DFT results

* Au1 Ca1 Sb1 Sr1 (#119): HSE06 hybrid DFT unit cell volume 229.8 Å³, number of formula units Z 2
* diamond (carbon): GGA-PBE volume of the conventional unit cell (8 atoms) 45.56 Å³
* MgTi2P2Cl2 (Cm): GGA-PBE volume of the conventional unit cell 281.2 Å³, number of formula units Z 2, volume per atom 20.09 Å³
* Ag1 Cu1 Hf4 (#123): HSE06 hybrid DFT cell volume (6 atoms) 119.5 Å³